Calculated properties

- orthorhombic Sr₂Cu₃S₂O₃ (space group Imm2, orthorhombic): DFT (PBEsol) unit cell volume 305.5 Å³, number of formula units Z 2
- orthorhombic PtSi₂ (space group Pnnm, orthorhombic): DFT (r2SCAN) conventional cell volume (Z = 2) 95.94 Å³, volume per atom 15.99 Å³
- L12 ZrRh₃: BLYP unit cell volume 64.96 Å³, number of atoms in the cell 4
- zinc-blende aluminium nitride: optPBE-vdW conventional cell volume (Z = 4) 85.56 Å³